Calculated properties

With HSE06 hybrid DFT, we obtain for trigonal PdRe$_2$O$_8$ (P$\bar{3}$) a calculated band gap of 2.80 eV.
Calculations on the 119Sn Mössbauer spectrum of monoclinic Sn$_2$ICl$_3$ (C2/m) with r2SCAN+rVV10 yield an average isomer shift relative to CaSnO$_3$ or SnO$_2$ of 3.96 mm/s.
Calculations on cubic MgZrAuZn (F$\bar{4}$3m) with GGA-PBEsol yield a lowest q = 0 optical phonon frequency ν$_{opt}$ (minus sign if imaginary) of 102.8 1/cm.
Calculations on tetragonal Ru$_2$AuZn$_9$ (P4/mmm) with r2SCAN meta-GGA yield a density of states at the Fermi level of 0.34 per eV per atom.
Calculations on SrSi2-type BaSi$_2$ with HSE06 hybrid DFT yield a calculated largest spacing between adjacent energy levels near the Fermi level of 0.400 eV and a calculated E$_{LUMO}$ − E$_{HOMO}$ of 0.400 eV. Experimentally, BaSi2 (phase not stated) has a band gap of 1.3 eV (approximate value).
Calculations on monoclinic Bi$_2$Ti$_4$O$_{11}$ (C2/m) (spin-restricted) with r2SCAN+rVV10 yield a density of 6.36 g/cm³ and an E$_{coh}$ of 6.11 eV per atom. When Bi2Ti4O11 (C2/c) is measured, the density is 6.1 g/cm³ (single crystal, pycnometric).
Calculations on orthorhombic SrPt$_2$Ge (Pnma) with r2SCAN meta-GGA yield a mean interband ε″ (800–2500 nm) of 23.
With MACE-MPA-0 (machine-learned potential), we obtain for orthorhombic ZnYGaSn (Pmmm) a lowest q = 0 optical phonon frequency ν$_{opt}$ (minus sign if imaginary) of 71.63 1/cm.
With r2SCAN with HSE06 band edges, we obtain for a Pb-for-Bi substitution in rhombohedral LuBi(BO$_3$)$_2$ (R$\bar{3}$) a no. of unpaired electrons for defect charge +1 of 0.00, a no. of unpaired electrons for defect charge 0 of 1 and a no. of unpaired electrons for defect charge -1 of 0.00.
With r2SCAN meta-GGA, we obtain for tetragonal Ba$_5$CaZn$_4$ (P4/mmm) a 5p orbital population per Ba atom (occupied states) of 6.0, a mean energy of the filled barium 5p states measured from the Fermi level of -14.16 eV, a 3d orbital population per Zn atom (occupied states) of 10 and a mean energy of the filled zinc 3d states measured from the Fermi level of -7.18 eV.
Calculations on rhombohedral MgZr$_3$Rh$_4$ (R$\bar{3}$m) with r2SCAN meta-GGA yield a ΔH$_f$ of -0.82 eV per atom.
Calculations on monoclinic Li$_3$W(PO$_4$)$_2$ (C2/m) with r2SCAN+U shifted to the HSE06 gap yield a refractive index (589 nm, 22° from c) of 1.82, an index of refraction at 589 nm along a principal axis tilted 22° from a of 1.85 and a RI at 589 nm (vibration direction 5° from b) of 1.85.